Computed values

At the r²SCAN, quasi-harmonic to first order, at constant pressure, with the electrons' part, if any level, YNi<sub>2</sub>Ga<sub>5</sub> (Immm, no. 71) shows a r2SCAN-calculated heat capacity Cp at 300 K of 195.2 J/(mol K).

According to PET-OMAD-S (machine-learned potential), NaAlSi (P4/nmm, no. 129) has a S(298.15 K) of 85.92 J/(mol K).

At the DFT (r2SCAN) level, weberite calcium pyroantimonate (Ca2Sb2O7) shows a C<sub>v</sub>(50 K) of 29 J/(mol K), a C<sub>v</sub>(100 K) of 85 J/(mol K), a C<sub>v</sub>(200 K) of 165 J/(mol K), a C<sub>v</sub>(298 K) of 208 J/(mol K), a C<sub>v</sub>(600 K) of 253 J/(mol K) and a C<sub>v</sub>(1000 K) of 266 J/(mol K).

According to DFT (r2SCAN), CaPd<sub>2</sub>Zn<sub>3</sub> (P6/mmm, no. 191) has an energy above the convex hull of 0.0 meV/atom, an E<sub>coh</sub> of 3.05 eV per atom, a N(E<sub>F</sub>) of 0.39 per eV per atom, a γ<sub>band</sub> of 5.58 mJ/(mol K²) and a ρ of 7.20 g/cm³.

At the r²SCAN+rVV10 level, Zn<sub>2</sub>SnSe<sub>4</sub> (I-4, no. 82) shows a S<sub>vib</sub>(50 K) of 37.8 J/(mol K), a S<sub>vib</sub>(100 K) of 101.5 J/(mol K), a S<sub>vib</sub>(200 K) of 198.8 J/(mol K), a S<sub>vib</sub>(298 K) of 263.2 J/(mol K), a S<sub>vib</sub>(600 K) of 382.2 J/(mol K) and a S<sub>vib</sub>(1000 K) of 471.1 J/(mol K).

At the DFT (r2SCAN) level, Hf<sub>4</sub>CoCu (P4/mmm, no. 123) shows an energy above the convex hull of 27 meV/atom, an E<sub>coh</sub> of 5.87 eV per atom, a N(E<sub>F</sub>) of 0.65 per eV per atom, a γ<sub>band</sub> of 9.24 mJ/(mol K²), a ρ of 12.71 g/cm³ and an energy of formation including the spin-orbit interaction of -0.194 eV per atom.

According to DFT (r2SCAN), amorphous W<sub>0.6</sub>Si<sub>0.4</sub> (remark: a learned potential made the glass) has a vibrational entropy S<sub>vib</sub> at 300 K of 3.64 k_B per atom and a zero-point energy (ZPE) of 39.7 meV/atom.

At the DFT (r2SCAN) level, Sc<sub>12</sub>Co<sub>6</sub>Si (Im-3, no. 204) shows an energy above the convex hull of 68 meV/atom, an E<sub>coh</sub> of 4.51 eV per atom, a N(E<sub>F</sub>) of 0.43 per eV per atom, a γ<sub>band</sub> of 19.4 mJ/(mol K²) and a ρ of 4.34 g/cm³.

According to r²SCAN+rVV10, amorphous Si67B33 oxynitride with 14% N (remark: a learned potential made the glass) has a vibrational entropy S<sub>vib</sub> at 300 K of 1.56 k_B per atom and a zero-point energy (ZPE) of 114 meV/atom.

At the PBEsol+DMFT level, ZrTi7O4 (P3m1) shows a γ of 11.50 mJ/(mol K²).

According to DFT (r2SCAN), BaGe(AsO<sub>4</sub>)<sub>2</sub> (C2/m, no. 12) has a C<sub>v</sub>(50 K) of 40 J/(mol K), a C<sub>v</sub>(100 K) of 95 J/(mol K), a C<sub>v</sub>(200 K) of 172 J/(mol K), a C<sub>v</sub>(298 K) of 215 J/(mol K), a C<sub>v</sub>(600 K) of 270 J/(mol K) and a C<sub>v</sub>(1000 K) of 288 J/(mol K).

According to r²SCAN+rVV10, La<sub>4</sub>P<sub>2</sub>SeCl (P2/m, no. 10) has an energy above the convex hull of 0.0 meV/atom, an E<sub>coh</sub> of 5.58 eV per atom, a N(E<sub>F</sub>) of 0.42 per eV per atom, a γ<sub>band</sub> of 7.84 mJ/(mol K²) and a ρ of 5.55 g/cm³.

According to DFT (r2SCAN), Ba<sub>4</sub>AgSn (C2/c, no. 15) has an energy above the convex hull of 75 meV/atom, an E<sub>coh</sub> of 2.78 eV per atom, a N(E<sub>F</sub>) of 0.76 per eV per atom, a γ<sub>band</sub> of 10.80 mJ/(mol K²), a ρ of 4.59 g/cm³ and an energy of formation including the spin-orbit interaction of -0.399 eV per atom.

According to DFT (PBEsol), CaBe<sub>2</sub>P<sub>2</sub> (P-3m1, no. 164) has a S(298.15 K) of 93.40 J/(mol K).

According to PBEsol+DMFT, NaLi<sub>2</sub>CrO<sub>4</sub> (I-42m, no. 121) has a γ of 70.584 mJ/(mol K²).

According to r²SCAN+rVV10, PtTe2 (Pnma) has an energy above the convex hull of 66 meV/atom, an E<sub>coh</sub> of 4.07 eV per atom, a N(E<sub>F</sub>) of 0.37 per eV per atom, a γ<sub>band</sub> of 2.61 mJ/(mol K²), a ρ of 9.92 g/cm³ and an energy of formation including the spin-orbit interaction of -0.333 eV per atom. In experiments on PtTe2 (P-3m1), the formation enthalpy is -14 kcal/mol, or -0.202 eV/atom (298 K). In experiments on PtTe2 (moncheite, P-3m1), the density is 10.16 g/cm³.

According to PBEsol+DMFT, AuPd (I4<sub>1</sub>/amd, no. 141) has a γ of 1.496 mJ/(mol K²).

According to PBEsol+DMFT, Nb8Mn5Fe3 (Pm-3m) has a γ of 70.66 mJ/(mol K²).

At the PBEsol+DMFT level, AlTi<sub>2</sub>C (Cmmm, no. 65) shows a γ of 8.988 mJ/(mol K²). As measured, AlTi2C (MAX phase, P63/mmc) has a Sommerfeld coefficient of 4.6 mJ/(mol K²) (low-temperature heat capacity).

At the PET-MAD, harmonic, on a structure that the potential relaxed and DFT didn't level, La2Sn2O5 (P21/m) shows an ω<sub>upper</sub>/ω<sub>lower</sub> of the lowest phonon gap (MLIP, 1 if none) of 1.04, a ZPE (MLIP) of 46.7 meV/atom and a S<sub>vib</sub> (298 K, MLIP) of 243.9 J/(mol K).

According to PBEsol+DMFT, RuCo4Ir3 (Pmmm) has a γ of 57.216 mJ/(mol K²).

According to r²SCAN+U, ZnFeIrO<sub>6</sub> (P-31c, no. 163) has a C<sub>v</sub>(50 K) of 25.2 J/(mol K), a C<sub>v</sub>(100 K) of 66.6 J/(mol K), a C<sub>v</sub>(200 K) of 134.1 J/(mol K), a C<sub>v</sub>(298 K) of 171.0 J/(mol K), a C<sub>v</sub>(600 K) of 207.9 J/(mol K) and a C<sub>v</sub>(1000 K) of 218.7 J/(mol K).

According to DFT (r2SCAN), BaAu2F8 (I-4) has a C<sub>v</sub>(50 K) of 85 J/(mol K), a C<sub>v</sub>(100 K) of 143 J/(mol K), a C<sub>v</sub>(200 K) of 204 J/(mol K), a C<sub>v</sub>(298 K) of 232 J/(mol K), a C<sub>v</sub>(600 K) of 262 J/(mol K) and a C<sub>v</sub>(1000 K) of 270 J/(mol K).

According to r²SCAN+rVV10, Ba2ScAg3Sb4 (P-4m2) has an energy above the convex hull of 94 meV/atom, an E<sub>coh</sub> of 3.64 eV per atom, a N(E<sub>F</sub>) of 0.45 per eV per atom, a γ<sub>band</sub> of 10.5 mJ/(mol K²), a ρ of 6.77 g/cm³ and an energy of formation including the spin-orbit interaction of -0.701 eV per atom.